Ti$_{6}$C$_{3}$N$_{2}$ (C2/m, #12) was studied in HSE, where its unit cell volume equals 233.0 Å³, its number of atoms in the cell equals 22 and its volume per atom equals 10.59 Å³. Within r²SCAN, RbSn$_{2}$Sb$_{3}$O$_{12}$ (R$\bar{3}$, #148) is found to have a unit cell volume (hexagonal axes) of 1806 Å³ and a number of atoms in the cell of 108. BaSr2S3 (P-3m1) was studied in PET-MAD-S 1.6 (machine-learned potential), where its unit cell volume equals 176.3 Å³ and its number of atoms in the cell equals 6. Within GGA-PBEsol, ZnSiPSb (I2$_{1}$2$_{1}$2$_{1}$, #24) is found to have a unit cell volume of 361.2 Å³, a number of formula units Z of 4 and a volume per atom of 22.57 Å³. TaCo$_{2}$Ga (I4/mmm, #139) was studied in r²SCAN, where its unit cell volume (Z = 2) equals 103.3 Å³. Co3RuB5 (Cm) was studied in r²SCAN, where its unit cell volume (Z = 2) equals 155.0 Å³ and its volume per atom equals 8.610 Å³. Zr$_{2}$HgI$_{2}$Br$_{2}$ (C2/m, #12) was studied in HISS, where its unit cell volume (Z = 2) equals 489.7 Å³. In2(BF4)F (Pnnm) was studied in r²SCAN, where its unit cell volume (32 atoms) equals 542.1 Å³ and its volume per atom equals 16.94 Å³. Within rVV10, Zr$_{2}$TaS$_{6}$ (C2/m, #12) is found to have a unit cell volume of 394.3 Å³ and a number of atoms in the cell of 18. Within PET-OMat-S (machine-learned potential), CuCoMnNi (P4mm, #99) is found to have a unit cell volume (Z = 1) of 45.94 Å³ and a volume per atom of 11.49 Å³. Sr3EuMg4Bi8 (Amm2) was studied in MACE-MPA-0 (machine-learned potential), where its unit cell volume (Z = 2) equals 1034 Å³. Within r²SCAN+U, Rb2CaV3F12 (R-3m) is found to have a unit cell volume (hexagonal axes) of 875.3 Å³ and a number of formula units Z of 3.